Formula & Symmetry & Theory & Result & experimental value \\
\hline
MgGa2N2 (magnesium gallium nitride) & R-3m & HSE06 & computed min. direct gap 2.75 eV; theoretical density 5.48 g cm⁻³; signed distance to the hull of all other phases (positive above) 7 meV/atom & - \\
AlCu intermetallic & Pmma & LDA & E_f -0.20 eV atom⁻¹ & AlCu (C2/m): formation enthalpy -9.8 kcal/mol (298 K) \\